| crystal | space group | system | theory | Em (3D) [eV] |
|---|---|---|---|---|
| Y₃SbO₇ | Cmcm | Y vacancy migration, ion charge: 3, path: the easiest that leads in all three directions | r²SCAN on a learned potential's paths | 2.98 |